formula	symmetry	theory	remark	result
cubic Fe4NbSc	No. 216	r2SCAN	-	net magnetisation per formula unit 7.16 Bohr magnetons
cubic Pd2K	No. 227	r2SCAN	-	magnetic moment 0.00 μB per formula unit
cubic AlGd3O	No. 221	r2SCAN	-	net moment per formula unit 0.00 μB
Hf7ZrO16	P-1	r2SCAN	-	total spin moment per formula unit 0.00 μB
orthorhombic Co5Fe3	No. 38	PBE	-	magnetic moment 15.14 μB per formula unit
monoclinic PaTl2Br4Cl2	No. 12	r²SCAN+rVV10	-	net magnetisation per formula unit 1.00 Bohr magnetons
rhombohedral HfBeN2	No. 166	r2SCAN	-	magnetic moment 0.00 μB/formula unit
orthorhombic WUB4	No. 65	PBEsol	other calculations of this phase find no net moment	magnetic moment per formula unit 0.51 μB
hexagonal NbTaS4	No. 187	r²SCAN+rVV10	-	magnetic moment 0.82 μB per formula unit
NaAlZr6N8	P3m1	PBEsol	-	total spin moment 0.00 μB/formula unit
tetragonal Pd4Cr	No. 87	HSE06	not the ground state	magnetic moment 3.60 μB per formula unit
hexagonal Mn6CaP4	No. 187	r2SCAN	-	net magnetisation per formula unit 0.41 Bohr magnetons
monoclinic Ir2BaS4	No. 11	r2SCAN	-	total spin moment per formula unit 0.00 μB
orthorhombic MoBr3	No. 59	SCAN	in its own antiferromagnetic order	total magnetic moment 0.00 μB per formula unit
tetragonal Fe2MnTi3	No. 123	WC	-	net moment 0.49 μB/formula unit
trigonal VW2Se4Te2	No. 156	PBEsol	-	magnetic moment 0.97 μB/formula unit